Computed values

Q: What does r2SCAN give for Y2AgGa2 (P4/mbm)?
A: The width of hyperbolic range is 0.00 eV and the mean interband ε2 from 800 to 2500 nm is 32.

Task: estimate the r²SCAN+U result for Cs2KUBr6 (Fm-3m).
Answer: mean Bader charge (Cs) 0.90 e, mean Bader charge (K) 0.83 e, mean Bader charge (U) 2.01 e and mean Bader charge (Br) -0.77 e

Q: What does r2SCAN give for cubic Ba2 Pt1 Rh1 Zn6 (Fm-3m)?
A: The electrons per atom (filled shells, Ba 5p) is 6.0, the band centre from the Fermi level (filled shells, Ba 5p) is -14.28 eV, the electrons per atom (filled shells, Rh 4d) is 8.9, the band centre from the Fermi level (filled shells, Rh 4d) is -2.55 eV, the electrons per atom (filled shells, Pt 5d) is 9.4 and the band centre from the Fermi level (filled shells, Pt 5d) is -3.56 eV.

Task: estimate the r2SCAN result for tetragonal Pt1 Ru4 V5 (P4/mmm).
Answer: log moment slope with log volume 3.92 and hydrostatic bulk modulus 222 GPa

Q: What does r²SCAN+rVV10 give for monoclinic Bi1 Li1 Pb2 Te4 (P2/m)?
A: The formation energy is -0.52 eV per atom.

Q: What does r2SCAN give for rhombohedral Na3 Pd1 Rh3 S8 (R-3m)?
A: The energy above hull is 11 meV/atom, the cohesive energy is 3.96 eV/atom and the density is 4.35 g/cm³.

Q: What does r²SCAN+rVV10 give for C14H22I2N2O4PtS2 (P-1)?
A: The nearest neighbours (H–O) is 1.01 Å, the nearest neighbours (H–C) is 1.08 Å, the nearest neighbours (C–O) is 1.33 Å, the nearest neighbours (N–C) is 1.34 Å, the nearest neighbours (O–S) is 1.52 Å and the nearest neighbours (N–Pt) is 2.02 Å.

Q: What does r2SCAN give for BaLi4Sb2 (R-3m)?
A: The formation energy is -0.94 eV per atom.

Q: What does r2SCAN give for rhombohedral In2 N4 W1 (R-3)?
A: The shear modulus is 33 GPa and the Young's modulus is 91 GPa.

Task: estimate the r2SCAN result for Zr2VPtN (P4/mmm).
Answer: absorption of a small sphere in water (400 to 700 nm) 13 μm²/μm³ and absorption of a small sphere in water (700 to 1350 nm) 5.0 μm²/μm³

Q: What does r2SCAN give for orthorhombic Au8 Sn1 (Immm)?
A: The interband ε2 (0.5 eV) is 131, the interband ε2 (0.75 eV) is 66, the interband ε2 (1 eV) is 30, the interband ε2 (1.25 eV) is 14, the interband ε2 (1.5 eV) is 10 and the interband ε2 (2 eV) is 6.9.

Q: What does revPBE give for orthorhombic GeS (Pnma) (remark: it relaxed far from the starting structure; of the electrons alone, at long wavelengths)?
A: The refractive index is 2.18 and the birefringence is 0.921.
In the lab, GeS (Pnma) shows a refractive index of 3.267 (at 589 nm).

Task: estimate the r2SCAN result for hexagonal Sc3 Zn1 (P6_3/mmc).
Answer: electrons per atom (filled shells, Sc 3d) 2.0, band centre from the Fermi level (filled shells, Sc 3d) -1.05 eV, electrons per atom (filled shells, Zn 3d) 9.9 and band centre from the Fermi level (filled shells, Zn 3d) -6.78 eV

Task: estimate the r2SCAN result for tetragonal Be2 Ge1 P4 Si1 (I-4).
Answer: powder d 22.5 pm/V, largest d with pump and harmonic polarised alike 30.8 pm/V and Miller ratio 0.042 pm/V

Task: estimate the r²SCAN+rVV10 result for monoclinic Br6 Hg2 Zn1 (C2/c).
Answer: formation energy -0.67 eV per atom

Q: What does r2SCAN give for tetragonal In1 Mn1 Pt1 Rh1 (I-4m2)?
A: The plasma frequency is 3.30 eV, the rms Fermi velocity is 6.29 ×10⁵ m/s, the resistivity times mean free path is 31.2 ×10⁻¹⁶ Ω m², the lowest plasma frequency is 2.78 eV, the highest plasma frequency is 4.14 eV and the resistivity times mean free path along best axis is 21.5 ×10⁻¹⁶ Ω m².

Q: What does r²SCAN+rVV10 give for monoclinic C3H4Cl2CuN2S (P2_1/c)?
A: The nearest neighbours (C–H) is 1.08 Å, the nearest neighbours (C–N) is 1.30 Å, the nearest neighbours (C–S) is 1.70 Å, the nearest neighbours (Cu–N) is 2.02 Å and the nearest neighbours (Cu–Cl) is 2.27 Å.

Task: estimate the r2SCAN result for tetragonal Al2 N3 Sc1 (I-4m2) (-1% uniaxial deformation along [001]).
Answer: lattice constant a 3.214 Å, lattice constant c 13.56 Å, density 3.342 g/cm³, mean distance to the nearest neighbour 1.940 Å, shortest distance from Al to its first shell of neighbours 1.913 Å and longest distance from Al to its first shell of neighbours 1.916 Å

Q: What does r2SCAN give for monoclinic In3 La2 S6 Y1 (C2/m) ((010)-plane biaxial strain: +2.25%, cell clamped out of plane)?
A: The hole mass (harmonic mean over directions) is 0.393 m_e, the energy relative to the unstrained cell is 8.209 meV/atom and the mean in-plane stress, positive in tension is 2.059 GPa.

Task: estimate the r²SCAN and r²SCAN+rVV10 result for orthorhombic Pt1 Rb2 Se2 (Immm).
Answer: electronic permittivity 5.42, ionic permittivity 2.77, refractive index 2.33, birefringence 0.882, reflectance below the gap 0.159 and electronic polarisability 20.4 Å³ per formula unit

Task: estimate the r2SCAN result for PdAg2S (Cmcm).
Answer: percent change of axes for 1 percent of volume (a) 0.18, percent change of axes for 1 percent of volume (b) 0.01 and percent change of axes for 1 percent of volume (c) 0.81

Task: estimate the HSE06 + SOC result for HgCd4S5 (R3m).
Answer: undoped Seebeck coefficient with scattering by density of states (900 K) -842 μV/K

Q: What does r2SCAN give for orthorhombic Pd1 Y1 Zn4 (Cmcm)?
A: The absorption of a small sphere in water (400 to 700 nm) is 22 μm²/μm³ and the absorption of a small sphere in water (700 to 1350 nm) is 3.0 μm²/μm³.

Q: What does r2SCAN give for rhombohedral Bi2 Ge1 Se2 Te2 (R-3m) (external pressure of 4 GPa)?
A: The lattice constant a is 4.009 Å, the lattice constant c is 39.91 Å, the density is 8.105 g/cm³, the mean distance to the nearest neighbour is 2.868 Å, the shortest distance from Bi to its first shell of neighbours is 2.897 Å and the longest distance from Bi to its first shell of neighbours is 2.897 Å.